Compound & Theory & Magnetic moment on the chromium atom [μB] \\
\hline
CrF7MgNa2 weberite & r2SCAN+U & 2.41 \\